First-principles data

spin-polarised G0W0@r²SCAN (with r²SCAN+U's spin-orbit coupling added) run on Sn2MnO6 (#136), start: r²SCAN finished: spin–orbit-corrected G₀W₀(r²SCAN) bandgap = 2.98 eV, splitting between majority- and minority-spin CBMs in r²SCAN-based G0W0 with spin-orbit interaction = 0.31 eV, onset of unoccupied d states measured from the conduction band bottom (G0W0+SOC, r2SCAN starting point) = 0.00 eV